{"formula": "MoV₃O₆", "sg": "R3", "xc": "PBEsol+U", "highest polar longitudinal frequency [cm-1]": 663}
{"formula": "Ga₈Cu₃Ir₃", "sg": "R3̄m", "case": "spin polarization neglected", "xc": "r2SCAN", "volume [Å³ per atom]": 14.8}
{"formula": "IrCuBi₂O₆", "sg": "P1̄", "xc": "r2SCAN+U", "states at the Fermi level [per eV per atom]": 0.15}
{"formula": "Ta2ZrAsP2", "sg": "Amm2", "xc": "PET-MAD-S 1.6 (machine-learned potential)", "lowest optical phonon at the zone centre (negative if imaginary) [cm⁻¹]": 128.4}
{"formula": "ScPdPt2", "sg": "P4/mmm", "xc": "PBEsol with spin–orbit coupling", "phonon energy below which half of the resistivity at 77 K lies [meV]": 13}
{"formula": "Cd₂TeSe", "sg": "P4̄m2", "xc": "r2SCAN", "net magnetic moment [μB per atom]": 0.00}
{"formula": "Mg2AgAl", "sg": "P63/mmc", "xc": "EAM (force field)", "lowest optical phonon at the zone centre (negative if imaginary) [cm⁻¹]": -71.10}
{"formula": "ZrSeS", "sg": "P3m1", "case": "electrons", "xc": "r2SCAN with spin–orbit coupling", "remark": "The undoped crystal's own electrons and holes change the coefficient by 10 μV/K or more up to 10¹⁹ per cm³ at 900 K, and the second set's often at heavier doping and lower temperature too. Those values hang on the gap, and on giving electrons and holes the same relaxation time. r2SCAN usually makes a gap too narrow. HSE06 gives these bands a gap of 1.19 eV", "Seebeck coefficient at 300 K (doping 1e+18 per cm³) [μV/K]": -591, "Seebeck coefficient at 300 K (doping 1e+19 per cm³) [μV/K]": -394, "Seebeck coefficient at 300 K (doping 1e+20 per cm³) [μV/K]": -207, "Seebeck coefficient at 300 K (doping 1e+21 per cm³) [μV/K]": -80}
{"formula": "NiMnSeS", "sg": "Pmm2", "case": "SL with (m, n) = (3, 3)", "xc": "r2SCAN+rVV10", "remark": "doubtful: differences from other cells or methods may come from unequal k-meshes, smearings or other settings", "density of states within about 0.4 eV of the Fermi level [states/eV per atom]": 0.646}
{"formula": "AgCuSn", "sg": "F-43m", "case": "In substituting for Ag, 1 in 8", "xc": "optPBE-vdW", "density of states within about 0.4 eV of the Fermi level [states/eV per atom]": 0.369}
{"formula": "InPdRhLa", "sg": "P3̄m1", "xc": "r2SCAN", "elastic constant (C11) [GPa]": 132, "elastic constant (C12) [GPa]": 71.7, "elastic constant (C13) [GPa]": 56.4, "elastic constant (C33) [GPa]": 106, "elastic constant (C44) [GPa]": 26.5, "elastic constant (C14) [GPa]": -5.8}
{"formula": "C₄H₁₀Hg₂O₆P₂", "sg": "P2₁/c", "xc": "r2SCAN+rVV10 shifted to the HSE06 gap", "onset of direct absorption at 1 per μm [eV]": 4.66, "theoretical onset above band gap [eV]": 0.15, "onset of direct absorption at 10 per μm [eV]": 4.67, "direct absorption at 589 nm [per μm]": 0.00, "efficiency of an ideal solar cell 0.5 μm thick by direct absorption [%]": 0.0}
{"formula": "Hg2Mg5S4Se3", "sg": "R3m", "xc": "PBEsol", "volume [Å³ per atom]": 24.9}
{"formula": "PtK₂H₄", "sg": "P4₂/mnm", "case": "hole transport", "xc": "r2SCAN with spin–orbit coupling", "remark": "The holes are so heavy that they may hop rather than move in bands, which the calculation assumes", "Seebeck coefficient at 600 K (doping 1e+18 per cm³) [μV/K]": 856, "Seebeck coefficient at 600 K (doping 1e+19 per cm³) [μV/K]": 658, "Seebeck coefficient at 600 K (doping 1e+20 per cm³) [μV/K]": 459, "Seebeck coefficient at 600 K (doping 1e+21 per cm³) [μV/K]": 257}
{"formula": "Tl2201 (Tl₂Ba₂CuO₆)", "sg": "I4/mmm", "xc": "r2SCAN+U", "sizes of spin moments (with spin-orbit coupling, Cu) [μB]": 0.56}
{"formula": "SnCa₈N₂", "sg": "Immm", "xc": "r2SCAN+rVV10", "shear modulus [GPa]": 23.9, "Young's modulus [GPa]": 58.1, "Poisson ratio": 0.21, "density [g/cm³]": 2.53, "hydrostatic bulk modulus [GPa]": 32.3, "universal anisotropy index": 1.7}
{"formula": "Sr2GdOsO6", "sg": "P21/c", "xc": "r2SCAN", "field gradient Vzz (Sr) [×10²¹ V/m²]": -4.57, "field gradient's asymmetry (Sr)": 0.34, "quadrupole coupling size (Sr) [MHz]": 33.7, "highest NQR line (Sr) [MHz]": 5.56, "field gradient Vzz (Gd) [×10²¹ V/m²]": 2.49}
{"formula": "MnNiBa₂ClF₇", "sg": "P2₁/m", "xc": "r2SCAN+U", "mean electron effective mass [electron masses]": 17.00}
{"formula": "LuCuSn", "sg": "P63/mmc", "xc": "r2SCAN+SOC", "formation energy [eV per atom]": -0.54}
{"formula": "Ba2RhAu", "sg": "R3m", "xc": "PBEsol+DMFT", "largest lasting moment of a d shell in the paramagnet [μB]": 0.099, "largest instantaneous moment of a d shell [μB]": 1.006, "mass enhancement of the quasiparticles": 1.107}
{"formula": "Pu₂PaK₃S₆", "sg": "C2/m", "xc": "r2SCAN+rVV10", "volume [Å³ per atom]": 26.8}
{"formula": "Al₂Ni₃Mg", "sg": "P4/mmm", "xc": "r2SCAN", "unscreened plasma energy of free electrons [eV]": 6.05, "least unscreened plasma energy over polarisations [eV]": 5.39, "lowest plasmon [eV]": 16.87, "plasmonic quality −ε1/ε2 at 633 nm": 0.30, "sunlight absorbed by an opaque piece [%]": 37, "daylight through a 10 nm film [%]": 39}
{"formula": "Na4Cr2O8·3H2O", "sg": "Fdd2", "xc": "r2SCAN", "shear modulus [GPa]": 18.0, "Young's modulus [GPa]": 46.1, "Poisson ratio": 0.28, "density [g/cm³]": 2.49, "hydrostatic bulk modulus [GPa]": 34.4, "universal anisotropy index": 0.39}
{"formula": "Al₂CaSe₄", "sg": "P4/nbm", "xc": "r2SCAN+rVV10 shifted to the HSE06 gap", "onset of direct absorption at 1 per μm [eV]": 4.13, "theoretical onset above band gap [eV]": 0.66, "onset of direct absorption at 10 per μm [eV]": 4.52, "direct absorption at 589 nm [per μm]": 0.00, "efficiency of an ideal solar cell 0.5 μm thick by direct absorption [%]": 0.0}
{"formula": "Bi₅AuSr₈", "sg": "I4̄", "xc": "r2SCAN+rVV10", "electron mass (in the ab plane) [m_e]": 2.2, "electron mass (along c) [m_e]": 2.7}
{"formula": "P6₃/mmc Os(0001)/Pnma GeSe(100) interface", "xc": "r2SCAN+rVV10", "remark": "this method failed a lab check: work of separation", "work of separation [J/m²]": 1.92}
{"formula": "Ir₄YCaGe₄", "sg": "P4/mmm", "xc": "r2SCAN", "shear modulus [GPa]": 80.7, "Young's modulus [GPa]": 205, "Poisson ratio": 0.27, "density [g/cm³]": 11.1, "hydrostatic bulk modulus [GPa]": 147, "universal anisotropy index": 0.15}
{"formula": "YScCr2B8", "sg": "Pmc21", "xc": "r2SCAN", "field gradient Vzz (Y) [×10²¹ V/m²]": -3.19, "field gradient's asymmetry (Y)": 0.62, "field gradient Vzz (Sc) [×10²¹ V/m²]": -1.32, "field gradient's asymmetry (Sc)": 0.54, "quadrupole coupling size (Sc) [MHz]": 7.02, "highest NQR line (Sc) [MHz]": 1.46}
{"formula": "zinc-blende CdSe", "sg": "F-43m", "xc": "RPBE", "isotropic shear modulus [GPa]": 14.9, "isotropic Young's modulus [GPa]": 39.6, "isotropic Poisson's ratio": 0.331, "elastic constant C11 [GPa]": 50.8, "elastic constant C12 [GPa]": 33.1, "elastic constant C13 [GPa]": 33.1, "measured": "CdSe (F-43m): Young's modulus = 53 GPa (film, on GaSb (211)B substrate, nanoindentation); CdSe (P63mc): shear modulus = 15 GPa (polycrystal, 298 K), Poisson's ratio = 0.37"}
{"formula": "Al₃Pt₄ScCa₂", "sg": "P4̄m2", "xc": "r2SCAN", "colour CIELAB (L*)": 78, "colour CIELAB (a*)": 1, "colour CIELAB (b*)": 6, "colour CIELAB (C*)": 6}
{"formula": "Ti3NbSe2", "sg": "P4mm", "xc": "r2SCAN", "density [g/cm³]": 5.71, "energy above competing phases [meV/atom]": 62, "cohesive energy [eV/atom]": 5.09, "states at Fermi level [per eV per atom]": 0.71}
{"formula": "PuFr₂O₃", "sg": "Cmc2₁", "xc": "r2SCAN+U", "mean Bader basin volume (Fr) [Å³]": 38.5, "mean Bader basin volume (Pu) [Å³]": 18.9, "mean Bader basin volume (O) [Å³]": 18.1}